Mn3CuPo4 (Pccm) / DFT-r2SCAN (remark: the magnetic order is undecided) / net moment per formula unit 0.75 μB
Gd2O2Se (No. 164) / DFT-r2SCAN / net moment per formula unit 0.00 μB
Pt7Se8 (No. 164) / rev-vdW-DF2 / net moment per formula unit 0.00 μB
Na2PtSe2 (No. 36) / DFT-r2SCAN / net moment per formula unit 0.00 μB